Simulation summary

Compound; Symmetry; Theory; Remark; Result
Sc8O; P-3m1; DFT (r2SCAN); the magnetic order is undecided; "largest atomic moment 0.48 μB; magnetisation 0.33 T; size of the spin polarisation at Fermi level 25 %; lead of parallel spins over the best other order 3 meV per magnetic atom"
Ru2BiO6; P-31m, trigonal; DFT (r2SCAN); -; "largest atomic moment 1.29 μB; magnetisation 0.00 T; lead of parallel spins over the best other order -39 meV per magnetic atom"
GeIrO4; P21/c; hybrid DFT (HSE06); -; "largest atomic moment 0.42 μB; magnetisation 0.00 T; lead of parallel spins over the best other order -13 meV per magnetic atom"
Ti2Nb7WSe16; P-6m2; r2SCAN+rVV10; the magnetic order is undecided; "largest atomic moment 0.74 μB; magnetisation 0.03 T; size of the spin polarisation at Fermi level 38 %; lead of parallel spins over the best other order 3 meV per magnetic atom"
CoRbH3; P6_3/mmc, hexagonal; DFT (r2SCAN); -; "largest atomic moment 0.95 μB; magnetisation 0.00 T; size of the spin polarisation at Fermi level 0.00 %; lead of parallel spins over the best other order -1 meV per magnetic atom"
FeMo5Ta6; Immm, orthorhombic; DFT (r2SCAN); the magnetic order is undecided; "largest atomic moment 1.64 μB; magnetisation 0.00 T; size of the spin polarisation at Fermi level 0.00 %; lead of parallel spins over the best other order -4 meV per magnetic atom"
Co3Nb5; Im-3m, cubic; DFT (PBEsol); -; "largest atomic moment 1.20 μB; magnetisation 0.38 T; size of the spin polarisation at Fermi level 31 %; lead of parallel spins over the best other order 15 meV per magnetic atom"
Pt2CoMo; C2/m, monoclinic; DFT (r2SCAN); -; "largest atomic moment 2.08 μB; size of the spin polarisation at Fermi level 24 %"
Ag6TiLa; Pm, monoclinic; DFT (r2SCAN); -; "largest atomic moment 0.98 μB; magnetisation 0.00 T; size of the spin polarisation at Fermi level 0.00 %; lead of parallel spins over the best other order -6 meV per magnetic atom"
Sc3NiSn2; Pnma; DFT (r2SCAN); the magnetic order is undecided; "largest atomic moment 0.17 μB; magnetisation 0.06 T; size of the spin polarisation at Fermi level 5 %; lead of parallel spins over the best other order 1 meV per magnetic atom"
perovskite VMnO3; -; r2SCAN+U; -; "largest atomic moment 4.14 μB; magnetisation 0.00 T; lead of parallel spins over the best other order -10 meV per magnetic atom"
WMn2O5; Immm, orthorhombic; r2SCAN+U; -; "largest atomic moment 4.06 μB; magnetisation 0.00 T; lead of parallel spins over the best other order -10 meV per magnetic atom"
Cu5Y2Ca3O10; P4/mmm, tetragonal; DFT (r2SCAN); the magnetic order is undecided; "largest atomic moment 0.18 μB; magnetisation 0.00 T; size of the spin polarisation at Fermi level 0.00 %; lead of parallel spins over the best other order -3 meV per magnetic atom"
CoSr5P4; P-4m2, tetragonal; DFT (r2SCAN); -; "largest atomic moment 2.06 μB; magnetisation 0.00 T; lead of parallel spins over the best other order -121 meV per magnetic atom"
KSbO3-type Mn3Bi3O11; -; DFT (r2SCAN); -; "largest atomic moment 2.45 μB; magnetisation 0.50 T; lead of parallel spins over the best other order 35 meV per magnetic atom"
FeMo4W; P4/mmm, tetragonal; DFT (r2SCAN); -; "largest atomic moment 2.69 μB; magnetisation 0.00 T; size of the spin polarisation at Fermi level 0.00 %; lead of parallel spins over the best other order -8 meV per magnetic atom"